* AuMgSc2 (P4/mmm, no. 123): r2SCAN mean Bader charge (Sc) 1.35 e, mean Bader charge (Mg) -0.34 e, mean Bader charge (Au) -2.35 e
* calcium titanium oxide (CaTiO3) (P21/c, no. 14): r2SCAN mean Bader charge (Ca) 1.60 e, mean Bader charge (Ti) 2.26 e, mean Bader charge (O) -1.29 e
* Np3Se4 (I-43d, no. 220): r2SCAN mean Bader charge (Np) 1.66 e, mean Bader charge (Se) -1.24 e
* ZrP (Fm-3m): r2SCAN mean Bader charge (Zr) 1.75 e, mean Bader charge (P) -1.75 e
* Au3CuY3 (Imm2, no. 44): r2SCAN mean Bader charge (Y) 1.75 e, mean Bader charge (Cu) -0.57 e, mean Bader charge (Au) -1.56 e
* In8RhSc2 (P4/mmm, no. 123): r2SCAN mean Bader charge (Sc) 1.39 e, mean Bader charge (Rh) -0.98 e, mean Bader charge (In) -0.22 e
* La8Cu2Zn (C2/m): r2SCAN mean Bader charge (La) 0.63 e, mean Bader charge (Cu) -1.69 e, mean Bader charge (Zn) -1.63 e
* Bi2AgBa (P4/nmm, no. 129): r2SCAN+rVV10 mean Bader charge (Ba) 1.24 e, mean Bader charge (Ag) -0.23 e, mean Bader charge (Bi) -0.50 e
* Sn3Cu4MgSr2 (P-4m2, no. 115): r2SCAN mean Bader charge (Sr) 1.37 e, mean Bader charge (Mg) 1.42 e, mean Bader charge (Cu) -0.66 e, mean Bader charge (Sn) -0.52 e
* HfZr2Ni2 (P4/mbm): r2SCAN mean Bader charge (Hf) 0.62 e, mean Bader charge (Zr) 1.30 e, mean Bader charge (Ni) -1.61 e
* Pt8W (I4/mmm, no. 139): r2SCAN mean Bader charge (W) 1.55 e, mean Bader charge (Pt) -0.19 e
* Pd3Fe2 (Cmcm, no. 63): r2SCAN mean Bader charge (Fe) 0.73 e, mean Bader charge (Pd) -0.49 e
* ordered Rb0.5K0.5TlI4 (I-4, no. 82): r2SCAN+rVV10 mean Bader charge (Rb) 0.83 e, mean Bader charge (K) 0.84 e, mean Bader charge (Tl) 0.82 e, mean Bader charge (I) -0.41 e
* Na6Cl5F (C2/m): r2SCAN mean Bader charge (Na) 0.88 e, mean Bader charge (Cl) -0.88 e, mean Bader charge (F) -0.92 e
* ScGd3O6 (R-3, no. 148): r2SCAN mean Bader charge (Gd) 2.12 e, mean Bader charge (Sc) 2.09 e, mean Bader charge (O) -1.41 e
* PtRh12Fe3 (P4/mmm, no. 123): r2SCAN mean Bader charge (Fe) 0.78 e, mean Bader charge (Rh) -0.17 e, mean Bader charge (Pt) -0.30 e